crystal & space group & system & method & remark & result \\
\hline
Cs₃TeO₃F₃ & R3 & - & PBEsol & - & C33 34.71 GPa; C44 16.78 GPa; polycrystalline Poisson's ratio ν (Hill average) 0.347; longitudinal wave velocity of the polycrystalline aggregate 3.019 km/s; aggregate shear-wave velocity V_S 1.461 km/s; θ_D^el 176.4 K \\
ThRhSn & P-62m & - & PBEsol + spin-orbit coupling & - & electron–phonon coupling constant λ 0.16; percentage of the electron-phonon coupling constant λ from the three lowest branches 32 %; SC transition temperature (Tc) 0.00 K; anisotropic superconducting transition temperature 0.00 K; phonon-enhanced Sommerfeld coefficient 1.9 mJ/(K² mol of formula units); D(E_F) including both spins 0.23 per eV per atom \\
Mn₂SSe₂ & - & atomically thin sheet, two layers, turned 180°, Se over S & HSE12s & - & N(E) within ~0.2 eV of E_F 0.216 states/eV per atom; spin polarisation in the vicinity of the Fermi level 100 %; maximum atom-resolved spin moment 4.358 Bohr magnetons \\
Ca₄Pt₂FeNiN₂ & I4/mmm & - & LDA & doubtful: it includes the strain energy of another functional's geometry & E_f -0.82 eV atom⁻¹ \\